Computed values

## Cu5YS4 [Pna2_1]
r2SCAN+rVV10 results
density: 5.34 g/cm³
energy above competing phases: 32 meV/atom
cohesive energy: 4.48 eV/atom

## Pb7Hg4Ba3 [C2/m]
DFT (r2SCAN) results
density: 9.76 g/cm³
energy above competing phases: 13 meV/atom
cohesive energy: 2.42 eV/atom
states at Fermi level: 0.38 per eV per atom